DFT results

K2InCrF6 [Pmmn, #59] | r2SCAN+U | E_above_hull: 65 meV atom⁻¹ | D_calc: 3.28 g/cm3